Computed values

* BaLa2F8 in C2/m: DFT-r2SCAN valence-band hole effective mass at an angle of 5° to a 0.85 m_0, mh* (5° from c*) 10 m_0
* RbMgAsCl₆ in No. 149: r2SCAN+rVV10 effective mass of holes in the a–b plane 20 m_0, effective mass of holes in the c direction 37 m_0
* TlScP₂S₆ in No. 43: r2SCAN+rVV10 mh* (∥ b) 1.6 m_0, hole eff. mass (a direction) 2.3 m_0, effective mass of holes in the c direction 3.8 m_0
* Rb₂SnI₂Br₂ in No. 139: r2SCAN+rVV10 effective mass of holes in the a–b plane 0.11 m_0